{"formula": "Fe5RhIr6", "sg": "Cmmm", "xc": "r2SCAN", "cell volume V [Å³]": 322.8, "number of formula units Z": 2}
{"formula": "Mo3S5Se", "sg": "P3m1", "xc": "GFN1-xTB (tight binding)", "remark": "doubtful: it relaxed to a cell whose proportions differ from the given one's by over 8%", "unit-cell volume [Å³]": 162.8, "number of formula units Z": 1}
{"formula": "ZrRuFeSn", "sg": "F-43m", "xc": "r2SCAN", "unit cell volume [Å³]": 254.0, "number of atoms in the cell": 16, "volume per atom [Å³]": 15.88}
{"formula": "ScZrRuCo", "sg": "P4mm", "xc": "PBEsol", "unit cell volume [Å³]": 63.12, "number of atoms in the cell": 4, "volume per atom [Å³]": 15.78}
{"formula": "RbTlSn2Cl6", "sg": "R3", "xc": "r2SCAN", "remark": "doubtful: it relaxed to a cell whose proportions differ from the given one's by over 8%", "cell volume (hexagonal axes, Z = 3) [Å³]": 989.2}
{"formula": "ordered NbSe0.5S0.5", "sg": "Cm", "xc": "PBEsol", "unit cell volume (32 atoms) [Å³]": 520.9}
{"formula": "HfTi3Al2", "sg": "P-6m2", "xc": "r2SCAN", "unit-cell volume [Å³]": 207.4, "number of formula units Z": 2}
{"formula": "In2GaSb3", "sg": "Imm2", "xc": "LDA", "conventional cell volume (Z = 2) [Å³]": 380.1}